DFT results

Y2CBi (R-3m) was studied in r²SCAN, where its unscreened plasma energy of free electrons equals 4.15 eV, its least unscreened plasma energy over polarisations equals 1.21 eV, its lowest plasmon equals 15.44 eV, its sunlight absorbed by an opaque piece equals 47 % and its width of hyperbolic range equals 0.20 eV.
Within LDA, YCaSeS(112̄0) (R3m) (4.0 Å slab) is found to have a density of states within about 0.2 eV of the Fermi level of 0.789 states/eV per atom.
Within r²SCAN, intermetallic Cu₃Sn (P6₃/mmc) is found to have a lattice constant a of 5.515 Å and a lattice constant c of 4.267 Å.
Within r²SCAN, A15 Nb₃Te is found to have a states at Fermi level with spin-orbit coupling of 0.51 per eV per atom.
Within GGA-PBEsol, intermetallic MnFe₃ (R3̄m) is found to have a lattice constant a of 7.885 Å, a lattice constant c of 2.389 Å, a density of 8.614 g/cm³, a mean distance to the nearest neighbour of 2.389 Å, a shortest distance from Fe to its first shell of neighbours of 2.389 Å and a longest distance from Fe to its first shell of neighbours of 2.412 Å.
the barium hafnium nitride BaHf₂N₃ (Immm) was studied in r²SCAN, where its elastic constant (C44) equals 95.3 GPa, its elastic constant (C55) equals 52.2 GPa and its elastic constant (C66) equals 135 GPa.
Within r2SCAN with spin–orbit coupling, electrons in Bi2Pt2O7 (Fd-3m) (remark: The undoped crystal's own electrons and holes change the coefficient by 10 μV/K or more up to 10¹⁸ per cm³ at 600 K and up to 10²⁰ at 900 K, and the second set's often at heavier doping and lower temperature too. Those values, of which some even have their sign reversed, hang on the gap, and on giving electrons and holes the same relaxation time. r2SCAN usually makes a gap too narrow. HSE06 gives these bands a gap of 1.83 eV) is found to have a highest power factor over relaxation time (300 K) of 26 ×10¹⁰ W/(m K² s), a highest power factor over relaxation time (600 K) of 32 ×10¹⁰ W/(m K² s) and a highest power factor over relaxation time (900 K) of 34 ×10¹⁰ W/(m K² s).
intermetallic Mn₂Ni (Pnma) was studied in r2SCAN+DMFT at 600 K with a fixed double counting, where its daylight transmittance of a metal's 10 nm film by DMFT equals 19 %, its paramagnet's gap in DMFT's optics equals 0.0 eV, its weight of the conductivity under 0.5 eV by DMFT, as a share of the bands' equals 61 %, its absorption coefficient at 5000 nm by DMFT equals 26.1 per μm, its reflectance at 5000 nm by DMFT equals 83 % and its solar absorptance of a flat surface by DMFT equals 34.1 %.
Within r2SCAN with spin–orbit coupling, TmAgSn (P63mc) (remark: The undoped crystal's own electrons and holes change the coefficient by 10 μV/K or more up to 10²⁰ per cm³ at 300 K, up to 10²¹ at 600 K and up to 10²¹ at 900 K, and the second set's often at heavier doping and lower temperature too. Those values, of which some even have their sign reversed, hang on the overlap, and on giving electrons and holes the same relaxation time. r2SCAN can close a real gap. In the DFT code and without spin-orbit coupling, HSE06 gives these bands no gap) is found to have a undoped conductivity over relaxation time (300 K) of 86 ×10¹⁸ per Ω m s, a undoped conductivity over relaxation time (600 K) of 86 ×10¹⁸ per Ω m s and a undoped conductivity over relaxation time (900 K) of 86 ×10¹⁸ per Ω m s.
MgPb3Sn2S6 (P3m1) was studied in PET-OMAD-S (machine-learned potential), where its formation energy equals -0.65 eV/atom.
Within r2SCAN shifted to the HSE06 gap, the sodium plutonium fluoride Na₂PuF₈ (I4/mmm) is found to have a refractive index at 589 nm (across c) of 1.73 and a refractive index at 589 nm (along c) of 1.79.
intermetallic MnIn (P4/mmm) was studied in r²SCAN, where its shear modulus equals 41 GPa and its Young's modulus equals 105 GPa.
La₄SeS₂ (R3̄m) was studied in r²SCAN, where its volume equals 29.4 Å³/atom.
intermetallic ZrNb₂Fe₉ (R3̄m) was studied in r²SCAN, where its plasma frequency equals 2.62 eV, its rms Fermi velocity equals 2.39 ×10⁵ m/s, its resistivity times mean free path equals 18.7 ×10⁻¹⁶ Ω m², its lowest plasma frequency equals 2.14 eV, its highest plasma frequency equals 2.83 eV and its resistivity times mean free path along best axis equals 16.3 ×10⁻¹⁶ Ω m².
Within r²SCAN, intermetallic Ba₃Pd₄In₂ (C2/m) is found to have a formation energy of -0.66 eV/atom.
intermetallic Mg₅AgGa₆ (Immm) was studied in r²SCAN, where its resistivity times mean free path along worst axis equals 9.53 ×10⁻¹⁶ Ω m².